Pt5InSi (space group P4/mmm), neutral Va_Pt center by r2SCAN with the RPA's correction => energy of a vacancy of Pt with the RPA's correction 0.94 eV